GW (G₀W₀@PBEsol) run on ordered MgS0.5Te0.5 in No. 122, pressure: 2 GPa finished: computed E_g = 3.93 eV